Calculated properties

At the r2SCAN+rVV10 level, Y6SbSe5 [C2/m] shows a worst-axis ρ$_{0λ}$ of 20.8 ×10⁻¹⁶ Ω m². At the r2SCAN level, Mg11Au4In9 [Cmmm] shows a worst-axis ρ$_{0λ}$ of 16.8 ×10⁻¹⁶ Ω m². At the r2SCAN level, CuGa$_2$Nb [P4/mmm, #123] shows a worst-axis ρ$_{0λ}$ of 17.3 ×10⁻¹⁶ Ω m². At the r2SCAN level, B$_2$CrMn$_5$Nb$_2$ [P4/mbm, #127] shows a worst-axis ρ$_{0λ}$ of 34.3 ×10⁻¹⁶ Ω m² and a transport spin polarization of 41 %.